We ran r2SCAN+U+rVV10 on VOI (space group Pmmn, No. 59) and found that its magnitude of e²qQ/h at the O site is 0.985 MHz, its position of the highest-frequency peak in the oxygen NQR spectrum is 0.279 MHz, its main component Vzz of the EFG tensor at I is -21.3 ×10²¹ V/m², its η of the EFG at I is 0.22, its magnitude of e²qQ/h at the I site is 355 MHz and its position of the highest-frequency peak in the iodine NQR spectrum is 105 MHz.
We ran DFT (r2SCAN) on HgGeTeO6 (space group P312) and found that its valence-band separation Ev1 − Ev2 is 0.00 eV.
When CrBaN3 (space group P21/m, No. 11) is calculated with DFT (r2SCAN), the C11 is 194 GPa, the C12 is 44.7 GPa, the C13 is 48.6 GPa, the C22 is 194 GPa, the C23 is 47.5 GPa and the C33 is 139 GPa.
We ran DFT (r2SCAN) on the (0 0 1) face of Pd6NbMg (space group P4/mmm, No. 123) (terminated by 2 Pd over NbPd and, on the other side, terminated by MgPd over 2 Pd) and found that its mean specific surface energy is 1.52 J/m^2 and its mean direction-averaged surface stress (tensile positive) is 1.0 N/m.
We ran DFT (r2SCAN) on MgNi2 (space group P63/mmc) and found that its free-carrier plasma frequency is 4.06 eV, its vF,rms is 2.59 ×10⁵ m/s, its ρλ is 10.8 ×10⁻¹⁶ Ω m², its lowest plasma frequency ωp is 3.54 eV, its plasma frequency along the direction where it is highest is 4.30 eV and its resistivity scaling figure of merit ρλ for the best axis is 9.70 ×10⁻¹⁶ Ω m².
We ran DFT (r2SCAN) on NaRbSiF6 (space group P312, No. 149) and found that its volume per atom is 16.4 Å^3/atom.
When Mn3Mg4S6Se (space group R3m, No. 160) is calculated with hybrid DFT (HSE06), the volume per atom is 23.2 Å^3/atom.
Experimentally, Zr on C (diamond) has a Schottky barrier for holes of 0.9 eV (single crystal, (100) face, oxygen-terminated surface, UPS). We ran r2SCAN with HSE06 band edges on Zr on diamond(111) (remark: this method failed its lab check) and found that its n-type SBH is 4.06 eV and its p-type SBH is 1.24 eV.
We ran r2SCAN+rVV10 on K2Ca2SbP (space group P4mm) and found that its average K Bader charge is 0.76 e, its average Ca Bader charge is 1.36 e, its average Sb Bader charge is -2.09 e and its average P Bader charge is -2.15 e.
We ran r2SCAN+rVV10 on C9H10Br3NO (space group P-1) and found that its mean atoms-in-molecules (AIM) basin volume for C is 8.2 Å^3, its mean atoms-in-molecules (AIM) basin volume for H is 6.0 Å^3, its mean atoms-in-molecules (AIM) basin volume for O is 16.3 Å^3, its mean atoms-in-molecules (AIM) basin volume for N is 9.8 Å^3 and its mean atoms-in-molecules (AIM) basin volume for Br is 33.0 Å^3.
We ran DFT (r2SCAN) on UEuBa2O6 (space group P21/c, No. 14) and found that its U 6d PDOS per atom integrated over occupied states is 1.7, its normalized first moment of the occupied U 6d projected density of states about EF is -4.66 eV, its O 2p PDOS per atom integrated over occupied states is 4.8 and its normalized first moment of the occupied O 2p projected density of states about EF is -3.63 eV.
When BiPbS2Br (space group P21/m, No. 11) is calculated with r2SCAN+rVV10, the Bi–S nearest-neighbor distance is 2.56 Å, the Pb–S nearest-neighbor distance is 2.85 Å and the Pb–Br nearest-neighbor distance is 3.12 Å.
When Rb2AgInBr6 (space group P21/c) is calculated with r2SCAN+rVV10, the effective electron mass in the b direction is 0.35 m₀, the electron effective mass along a direction 9° from the reciprocal axis c* is 0.38 m₀ and the me* at 9° from a is 0.41 m₀.
We ran DFT-PBEsol on LaYNa2O4 (space group P2/m, No. 10) and found that its La-site bond length averaged over the 6 nearest neighbours is 2.397 Å.
When CuMg2Ca2P3 (space group P63/mmc, No. 194) is calculated with HSE06+SOC, the Seebeck coefficient at zero doping and 900 K with 1/τ(E) ∝ DOS(E) is 118 μV/K.
We ran DFT (r2SCAN) on CeLaSbO2 (space group I4mm, No. 107) and found that its total magnetic moment per atom is 0.00 μ_B/atom.